At the r²SCAN level, Ag2AlBSe4 [I-4] shows a unit cell volume of 349.0 Å³ and a number of formula units Z of 2.
According to r²SCAN, Mg3Al3B10O [R3m] has a unit cell volume (hexagonal axes, 51 atoms) of 451.9 Å³ and a volume per atom of 8.860 Å³.
At the GGA-PBE level, Au3AgIn [P3m1] shows a unit cell volume of 105.2 Å³ and a number of formula units Z of 1.
At the r²SCAN level, Tl2BiO(BO3) [P-1] shows a unit cell volume (16 atoms) of 298.6 Å³ and a volume per atom of 18.66 Å³.
At the PET-MAD-S 1.6 (machine-learned potential) level, ordered In0.4Ga0.6Sb [R3m] shows a unit cell volume (hexagonal axes) of 940.7 Å³ and a number of atoms in the cell of 30.
At the r²SCAN level, UGeH [Cmcm] shows a unit cell volume of 193.3 Å³ and a number of formula units Z of 4.
According to PET-MAD-S 1.6 (machine-learned potential), ordered Cd0.5Hg0.5Se0.5Te0.5 [P3m1] has a unit cell volume of 129.6 Å³ and a number of atoms in the cell of 4.
According to vdW-DF-cx, PoGa2S4 [I4/m] has a unit cell volume of 321.0 Å³, a number of atoms in the cell of 14 and a volume per atom of 22.93 Å³.
According to GFN1-xTB (tight binding), B20 cobalt monosilicide has a unit cell volume of 91.96 Å³, a number of atoms in the cell of 8 and a volume per atom of 11.49 Å³.
According to MACE-MPA-0 (machine-learned potential), Ti4NiAl7 [Immm] has a unit cell volume (24 atoms) of 367.3 Å³ and a volume per atom of 15.30 Å³.
At the r²SCAN level, tetragonal yttrium oxide fluoride shows a unit cell volume (Z = 2) of 80.10 Å³ and a volume per atom of 13.35 Å³.
At the r²SCAN level, ScGaO3 [C2/m] shows a unit cell volume of 237.5 Å³, a number of atoms in the cell of 20 and a volume per atom of 11.87 Å³.
According to r²SCAN, GeSi3O8 [P3_221] has a unit cell volume of 461.9 Å³ and a number of formula units Z of 3.
According to r²SCAN, Co5PdNi6 [Cmmm] has a unit cell volume (Z = 2) of 264.6 Å³ and a volume per atom of 11.03 Å³.
At the GFN1-xTB (tight binding) level, In7NAs6 [R3m] shows a unit cell volume (hexagonal axes, Z = 3) of 1096 Å³ and a volume per atom of 26.09 Å³.
According to PET-OMat-S (machine-learned potential), magnesium orthogermanate (Mg2GeO4) [Fddd] has a unit cell volume (Z = 8) of 644.5 Å³.
According to PET-MAD-S 1.6 (machine-learned potential), TaVSe5 [I4mm] has a unit cell volume (Z = 2) of 517.4 Å³.
At the r²SCAN level, ZnGaAlO4 [Imma] shows a unit cell volume (Z = 4) of 276.4 Å³.
According to GGA-PBEsol, Sc4CuAu3Ga4 [Pm] has a unit cell volume of 209.0 Å³ and a number of formula units Z of 1.
At the r²SCAN level, MgIn2SiN4 [P42/nnm] shows a unit cell volume (Z = 2) of 210.9 Å³.
At the HISS level, TiTaCd2 [P4/mmm] shows a unit cell volume of 75.16 Å³, a number of atoms in the cell of 4 and a volume per atom of 18.79 Å³.
According to r²SCAN, V3Cu [Cmmm] has a unit cell volume of 102.1 Å³ and a number of atoms in the cell of 8.
At the r²SCAN level, Sr15SnW8O40 [P1] shows a unit cell volume of 894.1 Å³ and a number of formula units Z of 1.
At the PET-MAD-S 1.6 (machine-learned potential) level, Be3Te2S [Cc] shows a unit cell volume of 469.5 Å³ and a number of atoms in the cell of 24.
According to r²SCAN+rVV10, C13H11NO5S [P-1] has a unit cell volume (62 atoms) of 611.9 Å³ and a volume per atom of 9.870 Å³.
At the r²SCAN+U level, vanadium(IV) oxide(M2) shows a unit cell volume (Z = 8) of 237.1 Å³.
At the PW91 level, elemental sodium (Na) [Im-3m] shows a unit cell volume of 72.97 Å³ and a number of atoms in the cell of 2.
At the r²SCAN level, CaLuRhPt [F-43m] shows a unit cell volume (Z = 4) of 310.2 Å³.
At the r²SCAN level, Ca2In2Te3 [R-3m] shows a unit cell volume (hexagonal axes, Z = 3) of 685.2 Å³.
At the HSEsol level, ThSi2-type BaGe2 [I41/amd] shows a unit cell volume of 324.4 Å³, a number of formula units Z of 4 and a volume per atom of 27.03 Å³.
At the Stillinger-Weber (force field) level, Cd4Zn4S7Se [P3m1] shows a unit cell volume of 361.6 Å³ and a number of formula units Z of 1.
According to r²SCAN, Fe2CoZnC [C2/m] has a unit cell volume of 110.1 Å³ and a number of atoms in the cell of 10.